First-principles data

Calculations on LiPbYS₃ (lithium lead yttrium sulfide) (C2/m, no. 12) with r²SCAN yield a distance to the convex hull of 29 meV per atom, an E_coh of 4.50 eV per atom, a density of 4.91 g/cm³ and a formation enthalpy with spin-orbit coupling of -1.563 eV per atom. Calculations on Ba2SrCaPt (P4/mmm) with r²SCAN yield an unscreened plasma frequency of 2.76 eV, a Fermi velocity v_F (rms) of 4.64 ×10⁵ m/s, a resistivity–mean free path product (ρλ) of 30.9 ×10⁻¹⁶ Ω m², a smallest principal plasma frequency of 2.75 eV, a max. plasma freq. of 2.78 eV and a ρ_0λ along the best axis of 30.6 ×10⁻¹⁶ Ω m².